First-principles data

Compound & Symmetry & Method & Calculated smallest direct gap [eV] \\
\hline
ordered Ga$_{0.5}$Al$_{0.5}$P$_{0.5}$Sb$_{0.5}$ & Pmc2$_{1}$, #26 & PBEsol & 0.229 \\